Cr3PtN [Pm-3m]
functional: HSE06
remark: not the ground state; doubtful
volume: 10.9 A^3/atom

InAuSb2 [Cmmm]
functional: PBEsol
formation energy per atom: -0.06 eV/atom